Calculated properties

Formula	Symmetry	Functional	Result
Sr8As2N3	C2/m	r2SCAN+rVV10	states at the Fermi level per eV per atom of its element (Sr 4d) 0.076; states at the Fermi level per eV per atom of its element (As 4s) 0.010; states at the Fermi level per eV per atom of its element (As 4p) 0.11; states at the Fermi level per eV per atom of its element (N 2p) 0.023
Ti2CrAu	P4/mmm	r²SCAN	states at the Fermi level per eV per atom of its element (Ti 3d) 0.87; states at the Fermi level per eV per atom of its element (Cr 3d) 0.74; states at the Fermi level per eV per atom of its element (Au 5d) 0.17
Tl6PoO12	R-3	r²SCAN	states at the Fermi level per eV per atom of its element (Tl 6s) 0.001; states at the Fermi level per eV per atom of its element (Tl 6p) 0.00; states at the Fermi level per eV per atom of its element (Po 6p) 0.00; states at the Fermi level per eV per atom of its element (O 2p) 0.043
Mn3Ga	Fm-3m	r²SCAN	states at the Fermi level per eV per atom of its element (Mn 3d) 0.57; states at the Fermi level per eV per atom of its element (Ga 4s) 0.023; states at the Fermi level per eV per atom of its element (Ga 4p) 0.26